{"compound": "Ni2Co3Ge", "space_group": "P-3m1", "method": "SCAN", "remark": "doubtful", "volume of the unit cell (6 atoms) [Å³]": 67.30}
{"compound": "1T-niobium ditelluride", "space_group": "#164", "method": "PBE+D3(BJ)", "unit cell volume [Å³]": 75.11, "number of formula units Z": 1}
{"compound": "Zr2InAl2", "space_group": "P4/mbm", "method": "DFT-r2SCAN", "unit-cell volume (Z = 2) [Å³]": 199.3, "volume per atom [Å³]": 19.93}
{"compound": "Al2BeSiN4", "space_group": "#7", "method": "DFT-HSE06", "unit cell volume [Å³]": 148.8, "number of formula units Z": 2}
{"compound": "MoGaYO6", "space_group": "#14", "method": "DFT-r2SCAN", "conventional cell volume (36 atoms) [Å³]": 447.5}
{"compound": "BaSr2Ca3", "space_group": "P4/mmm", "method": "DFT-PBEsol", "unit cell volume (Z = 1) [Å³]": 281.5}
{"compound": "Sc15N17", "space_group": "#123", "method": "r2SCAN+rVV10", "conventional cell volume [Å³]": 374.1, "number of formula units Z": 1}
{"compound": "PuZnGa", "space_group": "Imma", "method": "PET-OMat-S (machine-learned potential)", "unit-cell volume [Å³]": 231.1, "number of formula units Z": 4}